Calculated properties

According to r²SCAN+SOC, V₂CoPt₆ (Fmmm, #69) has an orbital magnetic moment of vanadium with spins along the a axis of 0.077 μ_B and a V orbital magnetic moment (spin quantization axis along c) of 0.069 μ_B. According to r²SCAN+SOC, HfCo₄Ir (F-43m, #216) has an orbital magnetic moment of hafnium with spins along the a axis of -0.024 μ_B, an orbital magnetic moment of cobalt with spins along the a axis of 0.068 μ_B and an orbital magnetic moment of iridium with spins along the a axis of 0.111 μ_B. At the r²SCAN+SOC level, MnTiMoO₆ (P4₂nm, #102) shows a Mn orbital magnetic moment (spin quantization axis along c) of -0.017 μ_B, a Mo orbital magnetic moment (spin quantization axis along c) of -0.033 μ_B, an orbital magnetic moment of manganese with spins along the a axis of -0.009 μ_B and an orbital magnetic moment of molybdenum with spins along the a axis of -0.030 μ_B. According to r²SCAN+SOC, ScNbMn₄ (R3m, #160) has a Nb orbital magnetic moment (spin quantization axis along c) of -0.019 μ_B and an orbital magnetic moment of niobium with spins along the a axis of -0.020 μ_B. At the r²SCAN+SOC level, CoRh₄CuGa₂ (P4/mmm, #123) shows a Co orbital magnetic moment (spin quantization axis along c) of 0.086 μ_B, a Cu orbital magnetic moment (spin quantization axis along c) of -0.004 μ_B, an orbital magnetic moment of cobalt with spins along the a axis of 0.085 μ_B and an orbital magnetic moment of copper with spins along the a axis of 0.001 μ_B. According to r²SCAN+SOC, Cs₂AgVCl₆ (C2/m, #12) has a V orbital magnetic moment (spin quantization axis along b) of -0.043 μ_B. At the r²SCAN+SOC level, Sc₄CoPt₂ (R-3m, #166) shows an orbital moment of Co with magnetisation in the [0.50 1 0.27] direction of 0.054 μ_B and an orbital magnetic moment of cobalt with spins along the a axis of 0.051 μ_B. At the r²SCAN+SOC level, FeNi₂PtN (P4/mmm, #123) shows an orbital magnetic moment of platinum with spins along [110] of 0.113 μ_B and an orbital magnetic moment of nitrogen with spins along [110] of 0.003 μ_B. At the r²SCAN+SOC level, Ni₂FeSe₄ (C2/m, #12) shows a Ni orbital magnetic moment (spin quantization axis along b) of 0.048 μ_B. According to r²SCAN+SOC, VNiRhGa (I-4m2, #119) has a Rh orbital magnetic moment (spin quantization axis along c) of -0.003 μ_B, an orbital magnetic moment of vanadium with spins along the a axis of 0.003 μ_B and an orbital magnetic moment of rhodium with spins along the a axis of -0.005 μ_B. According to r²SCAN+SOC, ZrCo₂Ni (P4/mmm, #123) has a Co orbital magnetic moment (spin quantization axis along c) of 0.062 μ_B, an orbital magnetic moment of cobalt with spins along the a axis of 0.051 μ_B and an orbital magnetic moment of nickel with spins along the a axis of 0.006 μ_B. At the r²SCAN+SOC level, V₂Pt₉Al (P4/mmm, #123) shows a V orbital magnetic moment (spin quantization axis along c) of 0.034 μ_B.